Computed values

Q: What does HSE06 with spin-orbit coupling give for orthorhombic K$_{2}$SrHgSb$_{2}$ (space group Pmc2$_{1}$)?
A: The HSE06+SOC band gap is 0.31 eV, the HSE06 spin-splitting energy ΔE at the VBM is 0.000 meV, the HSE06 valence-band-edge Rashba constant is 0.02 eV Å, the HSE06 Rashba fraction of the VBM spin texture is 0.00 %, the HSE06 spin-splitting energy ΔE at the CBM is 1 meV and the coefficient of the k-linear term in the conduction-band-edge spin splitting calculated with HSE06 is 0.26 eV Å.